Simulation summary

## triclinic CrTi2O5 (chromium titanium oxide) (P-1, No. 2)
harmonic phonons (r²SCAN+U, with PBEsol+U's Born charges) results
lowest ω_opt(Γ) (r2SCAN+U, < 0 if imaginary): 169 1/cm
ω_max(Γ) (r2SCAN+U, no LO-TO splitting): 753 1/cm
minimum phonon frequency over cell-doubling q-points calculated with r2SCAN+U (negative values indicate imaginary modes): 93 1/cm
imaginary soft-mode frequency from r2SCAN with a Hubbard U correction (most negative value, 0 if none): 0 1/cm
maximum phonon frequency (r2SCAN+U): 830 1/cm
average vibrational frequency from r2SCAN with a Hubbard U correction: 401 1/cm